{"formula": "Li2PbHgTe4", "sg": "I-42m", "xc": "r2SCAN+rVV10", "total magnetic moment [μB per formula unit]": 0.00}
{"formula": "Ba2NiRhO6", "sg": "Fm-3m", "xc": "r2SCAN+U", "total magnetic moment [μB per formula unit]": 0.00}
{"formula": "Na2U2HfTe6", "sg": "C2/m", "xc": "r2SCAN+rVV10", "total magnetic moment [μB per formula unit]": 6.00}
{"formula": "Cr2CuAs2", "sg": "P3m1", "xc": "r2SCAN+rVV10", "total magnetic moment [μB per formula unit]": 7.0}